First-principles data

Formula; Symmetry; Case; Theory; Result
Sr9Ni2Pd19; #164; -; r2SCAN; bulk modulus 93 GPa
SrCaAuSb; F-43m; -; r2SCAN with spin–orbit coupling; "valence spin splitting 10 meV; valence spin splitting coefficient α 0.75 eV Å; conduction spin splitting 37 meV; conduction spin splitting coefficient α 1.4 eV Å"
AlVO3; #11; at a temperature of 300 K; r2SCAN+U; "median free path (heat carriers) 62 nm; median speed (heat carriers) 4.3 km/s; median lifetime (heat carriers) 12 ps"
HfZrBi4; I422; -; r2SCAN+rVV10; "interband ε2 (3 eV) 22; interband ε2 (5 eV) 10"